First-principles data

r2SCAN+rVV10 predicts that TaHgS2 (space group P-6m2, #187) has a unit cell volume (4 atoms) of 85.88 Å³ and a volume per atom of 21.47 Å³. r2SCAN meta-GGA gives Rh2ZrY (space group Fm-3m, #225) a unit cell volume of 299.5 Å³ and a number of atoms in the cell of 16. DFT (PBEsol) predicts that PbSn4Se5 (space group I4/m, #87) has a unit cell volume (Z = 2) of 535.8 Å³. DFT-LDA gives Ga2Na2Se3Te (space group P3m1, #156) a unit cell volume (8 atoms) of 192.4 Å³. PET-OMat-S+D3(BJ) (machine-learned potential) predicts that ordered LiCl0.75Br0.25 (space group C2/m, #12) has a unit cell volume (16 atoms) of 268.9 Å³. r2SCAN meta-GGA gives AuSr3PO2 (space group Pmm2, #25) a unit cell volume (Z = 11) of 1542 Å³ and a volume per atom of 20.02 Å³. DFT-LDA predicts that ferroelectric LiTaO3 (space group R3c) has a unit cell volume (hexagonal axes, 30 atoms) of 304.9 Å³. MACE-MPA-0 (machine-learned potential) gives Zn3MgHg2Be6Te12 (space group Cm, #8) a unit cell volume (48 atoms) of 1328 Å³ and a volume per atom of 27.67 Å³. r2SCAN meta-GGA gives Ag8SeS2 (space group C2/m, #12) a unit cell volume of 434.3 Å³ and a number of formula units Z of 2. HSE06+D3 gives ZnCdHg2S4 (space group I-42m, #121) a unit cell volume of 371.8 Å³, a number of atoms in the cell of 16 and a volume per atom of 23.24 Å³. r2SCAN+rVV10 predicts that BiSrLi (space group Pnma, #62) has a unit cell volume (12 atoms) of 342.6 Å³. DFT (PBEsol) gives ZnNi3Fe2 (space group P4/mmm, #123) a unit cell volume of 132.1 Å³, a number of atoms in the cell of 12 and a volume per atom of 11.01 Å³.